| formula | symmetry | theory | result |
|---|---|---|---|
| barringerite (Fe2P) | - | vdW-DF3-opt2 | unit-cell volume 96.84 Å³; number of formula units Z 3 |
| Cd2SnPbGe2P2As2 | P1 | DFT (r2SCAN) | unit-cell volume (10 atoms) 245.4 Å³ |
| HfSn2TiS8 | C2/m | optPBE-vdW | unit-cell volume 557.1 Å³; number of formula units Z 2 |
| NbTiSiGe | Pmmm | PET-MAD-S 1.6 (machine-learned potential) | unit-cell volume (4 atoms) 63.27 Å³; volume per atom 15.82 Å³ |
| SbSiTe3 | R-3 | vdW-DF3-opt2 | unit-cell volume (hexagonal axes, Z = 6) 956.7 Å³ |
| Pt3ZnGa2 | P4/mmm | N12 | unit-cell volume (Z = 1) 87.24 Å³ |
| AuBS2 | P21 | DFT-PBEsol | unit-cell volume (8 atoms) 139.3 Å³ |
| CaSiF6 | R-3 | PBE0 | unit-cell volume (hexagonal axes) 363.4 Å³; number of formula units Z 3 |
| InGaAl4P2Sb4 | Cm | GAM | unit-cell volume 674.6 Å³; number of formula units Z 2 |
| AuAg2In2 | I4mm | DFT (r2SCAN) | unit-cell volume 200.0 Å³; number of atoms in the cell 10 |
| L12 Pt3Sn | Pm-3m | PET-OMAD-S (machine-learned potential) | unit-cell volume 64.17 Å³; number of formula units Z 1 |
| hexagonal Na3Sb | P63/mmc | DFT-PBE | unit-cell volume (8 atoms) 238.6 Å³; volume per atom 29.82 Å³ |
| GaAlAs2 | P4/mmm | WC | unit-cell volume 74.36 Å³; number of formula units Z 1 |
| RbCa2Au4 | Immm | DFT (r2SCAN) | unit-cell volume (Z = 2) 371.7 Å³ |
| ScIrRhAl | I-4m2 | DFT (r2SCAN) | unit-cell volume 118.8 Å³; number of atoms in the cell 8 |
| Tl2YOsO7 | Cmmm | DFT (r2SCAN) | unit-cell volume 289.1 Å³; number of atoms in the cell 22; volume per atom 13.14 Å³ |
| KAuICl | R3m | DFT (r2SCAN) | unit-cell volume (hexagonal axes, Z = 3) 537.8 Å³; volume per atom 44.82 Å³ |
| CsAgDyCl5 | C2/c | r²SCAN+rVV10 | unit-cell volume 993.6 Å³; number of atoms in the cell 32 |
| ZrSnGe | P-1 | DFT (r2SCAN) | unit-cell volume (72 atoms) 1755 Å³; volume per atom 24.38 Å³ |
| Mo6GeSi | Pm-3 | HSE03 | unit-cell volume 116.7 Å³; number of formula units Z 1 |
| LiAu2Ga2 | Pmmn | r²SCAN+rVV10 | unit-cell volume 170.9 Å³; number of formula units Z 2 |
| vacancy-ordered double perovskite Cs2SnBr6 | - | PBE+D3(BJ) | unit-cell volume 1292 Å³; number of atoms in the cell 36 |
| Li2CuBr3 | P-3m1 | PBE+D3(BJ) | unit-cell volume 116.8 Å³; number of formula units Z 1 |
| ScAlGa2N4 | Pm | PET-OMat-S (machine-learned potential) | unit-cell volume (8 atoms) 97.34 Å³ |
| AlB2N2P | P3m1 | MACE-MPA-0 (machine-learned potential) | unit-cell volume (6 atoms) 57.86 Å³; volume per atom 9.643 Å³ |
| rhombohedral graphite (C) | - | rVV10 | unit-cell volume (hexagonal axes, 6 atoms) 53.49 Å³ |
| half-Heusler HfNiPb | - | DFT-PBEsol | unit-cell volume 229.5 Å³; number of atoms in the cell 12; volume per atom 19.13 Å³ |
| TaNbC2 | P4/mmm | PET-OMAD-S (machine-learned potential) | unit-cell volume 43.93 Å³; number of formula units Z 1; volume per atom 10.98 Å³ |
| Sc2O2ClI | P4mm | WC | unit-cell volume 112.1 Å³; number of formula units Z 1 |
| LuOF | Pnma | r²SCAN+rVV10 | unit-cell volume (12 atoms) 137.8 Å³ |
| low-temperature GeS2 | Fdd2 | DFT (r2SCAN) | unit-cell volume 1932 Å³; number of formula units Z 24 |
| thortveitite (Sc2Si2O7) | - | rigid-ion Morse (force field) | unit-cell volume 256.5 Å³; number of formula units Z 2 |